{"compound": "Cu₃PtTe₂I₃", "space_group": "P3̄m1, #164", "method": "r2SCAN+rVV10", "magnetic moment per formula unit [μB]": 0.00}
{"compound": "LiPd₂Ga", "space_group": "P4/mmm, #123", "method": "r²SCAN", "magnetic moment [μB/formula unit]": 0.00}
{"compound": "CoFe₅N₆", "space_group": "C2, #5", "method": "r²SCAN", "total magnetic moment [μB/formula unit]": 0.00}
{"compound": "ZnGa₂P₂S", "space_group": "Pmn2₁, #31", "method": "r²SCAN", "magnetic moment per formula unit [μB]": 0.00}
{"compound": "SrCoMn2O6", "space_group": "C2/m", "method": "PBE+U", "remark": "another spin order may be lower", "net magnetic moment [μB per formula unit]": 7.0}
{"compound": "MgMnTeO₆", "space_group": "P312, #149", "method": "DD-r2SCANH", "remark": "not the ground state", "total spin moment [μB per formula unit]": 3.00}
{"compound": "PuPd₂PH", "space_group": "Cmcm, #63", "method": "r²SCAN", "total spin moment [μB/formula unit]": 0.00}
{"compound": "Sc₂SiO₅", "space_group": "C2/c, #15", "method": "HSE", "magnetic moment [μB per formula unit]": 0.00}
{"compound": "ZrTi2Bi", "space_group": "P42/mmc", "method": "r²SCAN", "total spin moment per formula unit [μB]": 0.00}
{"compound": "Na5Te3", "space_group": "I4/m", "method": "r2SCAN+rVV10", "total spin moment per formula unit [μB]": 0.00}
{"compound": "Ti₂Bi", "space_group": "I4/mmm, #139", "method": "GGA-PBEsol", "net moment per formula unit [μB]": 0.00}
{"compound": "Fe₂OCl₄", "space_group": "C2/c, #15", "method": "r2SCAN+U+rVV10", "total spin moment per formula unit [μB]": 0.00}
{"compound": "Fe2Co3Ni3", "space_group": "Fmmm", "method": "r²SCAN", "remark": "another spin order may be lower", "magnetic moment [μB per formula unit]": 13.24}
{"compound": "ScZr₂In", "space_group": "Cmcm, #63", "method": "r²SCAN", "magnetic moment per formula unit [μB]": 0.00}
{"compound": "HgMo₂Te₄", "space_group": "R3̄m, #166", "method": "HSE06+D3", "total spin moment [μB per formula unit]": 0.00}
{"compound": "Mg₇NbBe₈Si₁₆P₃₂", "space_group": "I4̄, #82", "method": "r²SCAN", "remark": "the magnetic order is undecided", "magnetic moment [μB per formula unit]": 1.14}